Calculated properties

- ZnCr$_2$O$_4$ (Fd$\bar{3}$m, cubic): r2SCAN+U conventional cell volume 577.9 Å³, number of atoms in the cell 56, volume per atom 10.32 Å³
- ScAu$_2$Sn (I4/mmm, tetragonal): r2SCAN+SOC conventional cell volume 155.8 Å³, number of formula units Z 2
- cubic WO$_3$: r²SCAN conventional cell volume 55.21 Å³, number of formula units Z 1
- B$_3$SbP$_2$ (Cc, monoclinic): MACE-MPA-0+D3(BJ) (machine-learned potential) conventional cell volume 322.4 Å³, number of formula units Z 4